Computed values

| crystal | symmetry | functional | result |
|---|---|---|---|
| Ba2RuPbO6 | P4/mmm | SevenNet-0 (machine-learned potential) | unit cell volume (Z = 1) 152.9 Å³ |
| cubic AlScO3 | Pm-3m | DFT-r2SCAN | unit cell volume 46.99 Å³; number of atoms in the cell 5 |
| α-HGaO2 | Pnma | MACE-MPA-0 (machine-learned potential) | unit cell volume (Z = 4) 136.5 Å³ |
| Ba2Sc2CoO6 | Fmmm | PBE+U | unit cell volume (44 atoms) 709.3 Å³ |
| GaAl3InBP6 | Cm | GFN1-xTB (tight binding) | unit cell volume (Z = 2) 495.8 Å³ |
| orthorhombic ZnCdTe2 | Pmn21 | DFT-r2SCAN | unit cell volume 257.4 Å³; number of atoms in the cell 8 |
| CSi7 | R3 | DFT-r2SCAN | unit cell volume (hexagonal axes) 381.3 Å³; number of atoms in the cell 24 |
| hexagonal-diamond Ge | - | LAK | unit cell volume (4 atoms) 97.09 Å³ |
| cubic Hf4Ir3RhAs4 | P-43m | LAK | unit cell volume 229.6 Å³; number of formula units Z 1; volume per atom 19.14 Å³ |
| tetragonal SmCo2Ge2 | I4/mmm | MACE-MPA-0 (machine-learned potential) | unit cell volume (10 atoms) 163.3 Å³ |
| ThNi2Ge2 | I4/mmm | DFT-PBEsol | unit cell volume 164.1 Å³; number of formula units Z 2; volume per atom 16.41 Å³ |
| trigonal FeCoGa | P-3m1 | DFT-r2SCAN | unit cell volume (Z = 2) 71.76 Å³ |